compound  symmetry  case  theory  theoretical band gap [eV]
Ga3BN2P2  P-4m2, No. 115  using the Al3BN2P2 cell parameters  HSE06 hybrid DFT  1.24
WCuNi2  I-4m2, No. 119  -  HSE06 hybrid DFT  0.00